Computed values

## COS (space group R3m)
r2SCAN+rVV10 results
shear modulus G: 5 GPa
elastic modulus (E): 12 GPa

## Cu₃Ag₃P₂S₈ (space group P1, No. 1)
r2SCAN+SOC results
intrinsic carrier concentration n_i at T = 900 K: 7.7e+15 per cm³

## C₁₄H₉CuN₆S (space group P1̄, No. 2)
r2SCAN+rVV10 results
single-crystal elastic constant C45: 5.5 GPa
single-crystal elastic constant C46: -6.7 GPa
single-crystal elastic constant C56: -3.2 GPa

## HgMgSi₂P₄ (space group I4̄, No. 82)
strained cells' stresses (r2SCAN) results
AMSET input longitudinal modulus: 137 GPa

## triclinic rubidium niobate
r2SCAN results
root-mean-square displacement of Rb along one axis at 298 K: 0.198 Å
root-mean-square displacement of Nb along one axis at 298 K: 0.091 Å
root-mean-square displacement of O along one axis at 298 K: 0.115 Å

## AgCuAl2Te4 (space group I-42m), Ag vacancy
HSE06 results
trap level E_t − E_v (0/-): 0.07 eV
trap depth E_c − E_t (0/-): 1.42 eV

## cubic boron nitride, C_{N}-O_{N} associate
HSE06 results
remark: shallow levels aren't counted
highest stable charge state: 1 e
minimum stable defect charge q: 0 e

## Sr2Pd4Al5 (space group Pnma)
r2SCAN results
single-crystal elastic constant C44: 30.0 GPa
single-crystal elastic constant C55: 35.7 GPa
single-crystal elastic constant C66: 44.5 GPa